Computed values

Compound	Symmetry	Theory	Remark	Result
Ca3Zr2O7	Cmcm	PBE0	-	theoretical direct band gap 5.85 eV; theoretical SOC-corrected band gap 5.85 eV; ρ 4.22 g/cc; E_hull (compound itself excluded from the hull) 55 meV per atom
amorphous Hf65Ta25Zr10 oxide	-	r²SCAN+rVV10	a learned potential made the glass	harmonic cV at 500 K 0.339 J/g·K; harmonic cV at 600 K 0.350 J/g·K
CdTl2GeTe4	I-42m	the study of doping limits (r²SCAN+rVV10, against HSE06's band edges)	-	n-type dopability limit below the conduction-band minimum (CBM) 0.01 eV; p-type pinning energy relative to the VBM -0.09 eV
SrAg2GeSe2S2	C2	r2SCAN	-	optical permittivity ε_opt 6.59; ionic dielectric constant ε_ion 7.59; refr. index 2.57; birefringence 0.286; below-bandgap Fresnel reflectance 0.193; electronic polarisability 30.1 Å³ per formula unit